compound, symmetry, system, theory, remark, result
InLi3F6, P2_1/c, -, DFT (r2SCAN), -, energy above hull 43 meV/atom; cohesive energy 4.24 eV/atom; density 3.90 g/cm³
Sc5SbTe4, I4/m, -, DFT (PBEsol), -, volume 24.5 Å³ per atom
K2CaSn2S4, C2/m, -, DFT (PBEsol), -, lowest optical phonon at the zone centre (negative if imaginary) 47.76 cm⁻¹
BaCa4Mg2, Cmmm, -, DFT (r2SCAN), -, states at the Fermi level per eV per atom of its element (Ba 5d) 1.62; states at the Fermi level per eV per atom of its element (Ca 3d) 0.79
NiFeZr2Sb2, R3m, at 600 K, DFT (r2SCAN), -, frequency below which heat is carried (50%) 94 cm-1; frequency below which heat is carried (90%) 162 cm-1
"KLuS2(10-14) (R-3m) covered by TiAl(001) (P4/mmm), lattice match 3", -, -, r2SCAN+rVV10, -, shortest distance across 2.58 Å; interface dipole 1.96 eV
InBaAs, Pnma, -, r2SCAN+rVV10, -, sunlight absorbed by an opaque piece 60 %; daylight through a 10 nm film 27 %; width of hyperbolic range 0.00 eV; mean interband ε2 from 800 to 2500 nm 6.8
Al2Pt4ScY, P-6m2, "germanium substitutional on aluminum (Ge_Al), 1 in 8", DFT (r2SCAN), -, lattice constant a 4.277 Å; lattice constant c 8.993 Å; mean distance from the doped site to its 6 nearest neighbours 2.596 Å; change in volume per atom 0.063 %
reidite (ZrSiO4), -, -, r2SCAN shifted to the HSE06 gap, -, onset of direct absorption at 1 per μm 6.09 eV; calculated onset above band gap 0.10 eV; onset of direct absorption at 10 per μm 6.15 eV; direct absorption at 589 nm 0.00 per μm; efficiency of an ideal solar cell 0.5 μm thick by direct absorption 0.0 %
PtCdCuO4, Imma, -, DFT (r2SCAN), -, "sizes of spin moments (with spin-orbit coupling, Cu) 0.64 μB"
RaBrF, P4/nmm, -, r2SCAN+rVV10 shifted to the HSE06 gap, -, refractive index at 589 nm (across c) 1.80; refractive index at 589 nm (along c) 1.79
In7Ir2Ca, I4/mmm, "(100) face, 9.1 Å film", MS0, doubtful: it includes the strain energy of another functional's geometry, surface energy 0.91 J/m²
SrPbO2, Pmc21, -, rVV10, -, mean electron mass 0.26 electron masses
SrB5C2N2H3, Cmc21, -, hybrid DFT (HSE06), -, calculated band gap 2.47 eV
Ru4Ni2Al3Ga3, I4/mmm, -, DFT (PBEsol), -, bulk modulus 204 GPa
CuSrO6I, P312, "(11-20) face, 10.3 Å film", r2SCAN+D4, -, largest spin moment on one atom 0.817 μB
In5AgTe8, P-42m, "(101) face, top layer 2 Te, then 2 In, from the bulk band edges", hybrid DFT (HSE06), -, surface ionization energy 5.60 eV
Ni2YSb2, P4/nmm, "(100) face, 8.7 Å film", DFT (r2SCAN), -, work function 4.22 eV
BaMnSe3, C2/c, -, r2SCAN+rVV10, -, energy above hull 26 meV/atom; cohesive energy 4.11 eV/atom; density 5.67 g/cm³
WLa2O6, Pmn2_1, "tungsten on the lanthanum site (W_La), site 4b at 0.16 0.01 0.51", r2SCAN with HSE06 band edges, further charges may be stable, zero phonon line (hole capture at charge +2) 3.16 eV; relaxation energy (hole capture at charge +2) 1.13 eV; mean phonon energy (hole capture at charge +2) 60 meV; emission peak if radiative (hole capture at charge +2) 2.03 eV; emission width at 300 K (hole capture at charge +2) 0.68 eV
Cu2SiSe4, I-42m, "(101) face, 14.2 Å film", vdW-DF3-opt1, -, work function 5.65 eV
ZrNa2TeO6, R-3, "(11-20) face, 11.1 Å film", sX-LDA, -, surface electron affinity 3.96 eV
Al3Ga4InSr2, P-4m2, -, DFT (r2SCAN), -, interband ε2 (0.5 eV) 29; interband ε2 (0.75 eV) 25; interband ε2 (1 eV) 14; interband ε2 (1.25 eV) 14; interband ε2 (1.5 eV) 24; interband ε2 (2 eV) 31
Zr2NbAu, P4/mmm, -, DFT (r2SCAN), -, lowest optical phonon at the zone centre (negative if imaginary) 99.68 cm⁻¹
SnNiCeH, Pnma, -, DFT (r2SCAN), -, plasma frequency 1.80 eV; rms Fermi velocity 2.02 ×10⁵ m/s; resistivity times mean free path 34.4 ×10⁻¹⁶ Ω m²; lowest plasma frequency 1.55 eV; highest plasma frequency 2.09 eV; resistivity times mean free path along best axis 27.6 ×10⁻¹⁶ Ω m²
In4ZnLa5, P4/mmm, -, DFT (r2SCAN), -, shear modulus 23.6 GPa; Young's modulus 61.1 GPa; Poisson ratio 0.29; density 6.73 g/cm³; hydrostatic bulk modulus 49.4 GPa; universal anisotropy index 2.0
Zn3AuIr2, Cmmm, -, DFT (r2SCAN), -, nearest neighbours (Ir–Zn) 2.59 Å; nearest neighbours (Au–Zn) 2.63 Å
Co3Zn4, R-3m, -, HISS, "doubtful: the cells may differ in a second way, such as a distortion that only some of them made, so their differences needn't come from the stated change", density of states within about 0.2 eV of the Fermi level 0.258 states/eV per atom
Ti2GeWN6, R3, -, DFT (r2SCAN), -, density 6.93 g/cm³; cohesive energy 5.73 eV/atom
Ca2Rh4ZnSb3, P-4m2, -, DFT (r2SCAN), -, calculated band gap 0.00 eV
cubic In2O3, -, vacancy–fluorine complex (Va_In–F_O), hybrid DFT (HSE06), the host may rearrange around F_O–v_In(+1), binding energy (positive if they attract) (Fermi level at mid-gap) 0.84 eV
ScB4P5, I-4, -, DFT (PBEsol), -, hole mass (harmonic mean over directions) 0.548 m_e